## ThSe2O6 (P2_1/c, #14)
r2SCAN results
elastic stiffness constant C44: 34.8 GPa
elastic stiffness constant C55: 19.4 GPa
elastic stiffness constant C66: 26.4 GPa
elastic stiffness constant C15: 7.6 GPa
elastic stiffness constant C25: 11.5 GPa
elastic stiffness constant C35: 3.8 GPa

## AlPt2MgBa (I-4m2, #119)
r2SCAN results
elastic stiffness constant C11: 114 GPa
elastic stiffness constant C12: 52.2 GPa
elastic stiffness constant C13: 65.6 GPa
elastic stiffness constant C33: 108 GPa
elastic stiffness constant C44: 32.8 GPa
elastic stiffness constant C66: 24.9 GPa

## C26H24Cd2N6O14 (P-1, #2)
r²SCAN+rVV10 results
elastic stiffness constant C11: 31.6 GPa
elastic stiffness constant C12: 10.8 GPa
elastic stiffness constant C13: 13.3 GPa
elastic stiffness constant C22: 35.1 GPa
elastic stiffness constant C23: 7.8 GPa
elastic stiffness constant C33: 13.9 GPa

## TiIr2Pt (P4/mmm)
r2SCAN results
elastic stiffness constant C11: 502 GPa
elastic stiffness constant C12: 189 GPa
elastic stiffness constant C13: 218 GPa
elastic stiffness constant C33: 478 GPa
elastic stiffness constant C44: 237 GPa
elastic stiffness constant C66: 226 GPa

## ZnSr2Sb2 (Cmc2_1, #36)
r²SCAN+rVV10 and r²SCAN results
elastic stiffness constant C44: 18.0 GPa
elastic stiffness constant C55: 30.1 GPa
elastic stiffness constant C66: 35.0 GPa

## C28H28Br2Cd2N4O10 (P-1, #2)
r²SCAN+rVV10 results
elastic stiffness constant C45: 0.8 GPa
elastic stiffness constant C46: -0.8 GPa
elastic stiffness constant C56: -2.0 GPa

## Mg2ScNb3N6 (C2/m)
r2SCAN results
elastic stiffness constant C11: 452 GPa
elastic stiffness constant C12: 129 GPa
elastic stiffness constant C13: 135 GPa
elastic stiffness constant C22: 444 GPa
elastic stiffness constant C23: 133 GPa
elastic stiffness constant C33: 448 GPa

## MnCa2SbO6 (P-1, #2)
r²SCAN+U results
elastic stiffness constant C45: -0.7 GPa
elastic stiffness constant C46: -1.1 GPa
elastic stiffness constant C56: 3.2 GPa

## SnNi5La (P6_3/mmc, #194)
r2SCAN results
elastic stiffness constant C11: 196 GPa
elastic stiffness constant C12: 130 GPa
elastic stiffness constant C13: 85.1 GPa
elastic stiffness constant C33: 263 GPa
elastic stiffness constant C44: 48.5 GPa

## Al6ZnAu2 (Immm, #71)
r2SCAN results
elastic stiffness constant C44: 67.5 GPa
elastic stiffness constant C55: 35.5 GPa
elastic stiffness constant C66: 66.5 GPa

## wurtzite-stannite CdCu2GeS4 (Pmn2_1, #31)
r2SCAN results
elastic stiffness constant C44: 24.8 GPa
elastic stiffness constant C55: 25.7 GPa
elastic stiffness constant C66: 27.3 GPa

## Ga2Ni4YCa2 (C2/m, #12)
r2SCAN results
elastic stiffness constant C44: 45.5 GPa
elastic stiffness constant C55: 15.9 GPa
elastic stiffness constant C66: 27.7 GPa
elastic stiffness constant C15: -5.4 GPa
elastic stiffness constant C25: 1.3 GPa
elastic stiffness constant C35: 5.4 GPa

## Cu5Ge2 (Cmcm, #63)
r2SCAN results
elastic stiffness constant C11: 155 GPa
elastic stiffness constant C12: 106 GPa
elastic stiffness constant C13: 103 GPa
elastic stiffness constant C22: 216 GPa
elastic stiffness constant C23: 108 GPa
elastic stiffness constant C33: 154 GPa

## MnSrO4 (P2_1/c, #14)
r²SCAN+U results
elastic stiffness constant C46: -7.9 GPa

## Bi2O5Te (Aem2, #39)
r²SCAN+rVV10 results
elastic stiffness constant C11: 82.0 GPa
elastic stiffness constant C12: 35.2 GPa
elastic stiffness constant C13: 33.6 GPa
elastic stiffness constant C22: 93.5 GPa
elastic stiffness constant C23: 36.4 GPa
elastic stiffness constant C33: 105 GPa

## BaIrZn2In (P4/mmm)
r2SCAN results
elastic stiffness constant C11: 179 GPa
elastic stiffness constant C12: 17.6 GPa
elastic stiffness constant C13: 10.9 GPa
elastic stiffness constant C33: 236 GPa
elastic stiffness constant C44: 7.3 GPa
elastic stiffness constant C66: 21.9 GPa